Computed values

Q: What does DFT (r2SCAN) give for Ba14Rh3Au6 (Cm)?
A: The resistivity–mean free path product along the worst axis is 83.6 ×10⁻¹⁶ Ω m².

Q: What does r²SCAN+rVV10 give for amorphous 45.6SiO2·22.2Al2O3·27.8TiO2·4.4P2O5 (remark: a learned potential made the glass)?
A: The dielectric constant (electronic part) is 2.85 and the static dielectric constant (electronic + ionic) is 7.27.

Q: What does DFT (r2SCAN) give for lanthanum zinc silicide (La4ZnSi3) (Pmm2)?
A: The electric field gradient Vzz at Zn is 4.24 ×10²¹ V/m², the ηQ(Zn) is 0.35, the magnitude of CQ(Zn) is 12.5 MHz and the Zn NQR frequency ν_NQR (highest line) is 3.67 MHz.

Task: estimate the r²SCAN+rVV10 result for vanadium telluride (VTe3) (Cmcm).
Answer: ρ_calc 7.14 g/cm³, formation energy with respect to competing phases 162 meV/atom, cohesive energy 3.36 eV per atom and total DOS at the Fermi energy 0.38 per eV per atom

Task: estimate the r²SCAN+SOC result for n-type conduction in hafnium nitride (Hf3N4) (C2/m).
Answer: peak thermoelectric power factor per relaxation time at 300 K 7.7 ×10¹⁰ W/(m K² s), peak thermoelectric power factor per relaxation time at 600 K 18 ×10¹⁰ W/(m K² s) and peak thermoelectric power factor per relaxation time at 900 K 29 ×10¹⁰ W/(m K² s)

Q: What does DFT (r2SCAN) give for intermetallic Ti3Ni2Au3 (P-62m)?
A: The unscreened Drude ħω_p is 3.10 eV, the minimum unscreened plasma energy over polarizations is 1.92 eV, the position of the lowest plasmon resonance is 11.32 eV, the solar absorptance at zero transmittance is 42 %, the daylight transmission at 10 nm thickness is 18 % and the hyperbolic spectral bandwidth Δ(ħω) is 0.00 eV.

Task: estimate the DFT (r2SCAN) result for NiO (R-3m) (-2.25% uniaxial strain along [11-20]).
Answer: net magnetic moment μ 0.00 μ_B/atom

Task: estimate the r²SCAN+rVV10 result for calcium aluminum antimonide (Ca5Al2Sb6) (Pbam).
Answer: highest lattice vibrational frequency 314 cm⁻¹, average phonon frequency 147 cm⁻¹, ΘD from the first moment of the phonon DOS 282 K, largest frequency gap in the phonon band structure 24 cm⁻¹, zero-point vibrational energy (ZPVE) 27.3 meV/atom and heat capacity per unit mass at constant volume and 298 K 0.313 J/g·K